Calculated properties

Q: What does r2SCAN give for CeN<sub>2</sub>Nd (#166)?
A: The electrons per atom (filled shells, N 2p) is 4.0 and the band centre from the Fermi level (filled shells, N 2p) is -2.75 eV.

Task: estimate the r²SCAN+U result for AlTi2O4 (I-4).
Answer: electrons per atom (filled shells, Al 3p) 0.7, band centre from the valence band top (filled shells, Al 3p) -7.05 eV, electrons per atom (filled shells, Ti 3d) 2.4, band centre from the valence band top (filled shells, Ti 3d) -2.81 eV, electrons per atom (filled shells, O 2p) 5.1 and band centre from the valence band top (filled shells, O 2p) -5.91 eV

Task: estimate the r2SCAN result for YPtZnGe2 (I-4m2).
Answer: electrons per atom (filled shells, Y 4d) 2.2, band centre from the Fermi level (filled shells, Y 4d) -2.90 eV, electrons per atom (filled shells, Pt 5d) 9.1, band centre from the Fermi level (filled shells, Pt 5d) -4.06 eV, electrons per atom (filled shells, Zn 3d) 9.9 and band centre from the Fermi level (filled shells, Zn 3d) -8.16 eV

Q: What does r2SCAN give for UPd2Sn (Pnma)?
A: The electrons per atom (filled shells, U 6d) is 2.7, the band centre from the Fermi level (filled shells, U 6d) is -2.80 eV, the electrons per atom (filled shells, U 5f) is 2.9, the band centre from the Fermi level (filled shells, U 5f) is -0.60 eV, the electrons per atom (filled shells, Pd 4d) is 9.2 and the band centre from the Fermi level (filled shells, Pd 4d) is -3.20 eV.

Q: What does r2SCAN give for GaIr<sub>5</sub>Ti<sub>6</sub> (#12)?
A: The electrons per atom (filled shells, Ga 4p) is 2.7 and the band centre from the Fermi level (filled shells, Ga 4p) is -3.37 eV.

Task: estimate the r2SCAN result for AcB<sub>2</sub>Ru<sub>2</sub> (#70).
Answer: electrons per atom (filled shells, B 2p) 2.3 and band centre from the Fermi level (filled shells, B 2p) -3.11 eV

Task: estimate the r²SCAN+U+rVV10 result for Br<sub>6</sub>MgMnTl<sub>2</sub> (#14).
Answer: electrons per atom (filled shells, Tl 6s) 2.0, band centre from the valence band top (filled shells, Tl 6s) -3.27 eV, electrons per atom (filled shells, Tl 6p) 0.8, electrons per atom (filled shells, Mn 3d) 5.2, band centre from the valence band top (filled shells, Mn 3d) -3.36 eV and electrons per atom (filled shells, Br 4p) 5.6

Q: What does r²SCAN+rVV10 give for Au<sub>2</sub>Rb<sub>2</sub>Te<sub>4</sub>Zr (#21)?
A: The electrons per atom (filled shells, Rb 4p) is 6.0, the band centre from the valence band top (filled shells, Rb 4p) is -11.66 eV, the electrons per atom (filled shells, Au 5d) is 9.8, the band centre from the valence band top (filled shells, Au 5d) is -3.98 eV, the electrons per atom (filled shells, Zr 4d) is 3.1 and the band centre from the valence band top (filled shells, Zr 4d) is -2.27 eV.